Computed values

ScTaO4(010)/Ca2Al2O5(010) interface by r²SCAN+rVV10 → work of separation per unit area 2.04 J m-2, d_min (film–substrate) 1.84 angstrom, interfacial dipole shift 0.568 eV
Tl2Ag2HfTe4 (C2/m) by r²SCAN + spin-orbit coupling → VB spin splitting 0.00 meV, valence-band linear Rashba/Dresselhaus spin-splitting coefficient 0.00 eV Å, spin-splitting energy ΔE (CB) 0.00 meV, spin-splitting parameter α of the conduction band 0.00 eV Å
cubic VMo3 (Fm-3m) by SevenNet-0 (machine-learned potential) (remark: without LO-TO splitting) → highest Γ-point phonon frequency 139 cm-1
tetragonal MgCdZn2S4 (P-42m) by DFT (r2SCAN) → harmonic mean of the directional hole effective masses 0.479 m0